Bi2Te2Se (Cm, monoclinic) was studied in PET-OMat-S+D3(BJ) (machine-learned potential), where its cell volume (Z = 4) equals 641.8 Å³ and its volume per atom equals 32.09 Å³.
Pt2InSn intermetallic (P4/mmm, tetragonal) was studied in PET-OMAD-S (machine-learned potential), where its unit-cell volume equals 71.55 Å³ and its number of formula units Z equals 1.
Within r2SCAN+U, Na2WMoO6 (P21/c) is found to have a volume of the conventional unit cell of 229.2 Å³ and a number of atoms in the cell of 20.
Within HSE06, SrCaPtAu intermetallic (C2, monoclinic) is found to have a cell volume of 210.7 Å³ and a number of atoms in the cell of 8.
Within HSE06, A15 Ti3Ir is found to have a cell volume of 123.7 Å³ and a number of atoms in the cell of 8.
Within revTPSS, Zr2Ru3SbAs (R3m, rhombohedral) is found to have a unit-cell volume (hexagonal axes, Z = 3) of 364.4 Å³ and a volume per atom of 17.35 Å³.
Cs2RbAsF6 (Fm-3m) was studied in HSE06, where its unit cell volume (Z = 4) equals 857.0 Å³.
Within rev-vdW-DF2, rock-salt PbTe is found to have a conventional cell volume of 287.7 Å³, a number of atoms in the cell of 8 and a volume per atom of 35.97 Å³.
the tantalum niobium carbide TaNbC2 (P4/mmm, tetragonal) was studied in PBEsol, where its cell volume equals 43.92 Å³, its number of formula units Z equals 1 and its volume per atom equals 10.98 Å³.
Lu3ScC2F4 (Cm) was studied in SevenNet-l3i5+D3(BJ) (machine-learned potential), where its unit cell volume (Z = 2) equals 280.0 Å³.
Within r2SCAN, the lithium gold phosphide Li2AuP (P63/mmc, hexagonal) is found to have a volume of the conventional unit cell of 122.3 Å³ and a number of atoms in the cell of 8.
Within PBEsol, KLi2AsO4 (I-42m, tetragonal) is found to have a volume of the unit cell of 197.7 Å³ and a number of formula units Z of 2.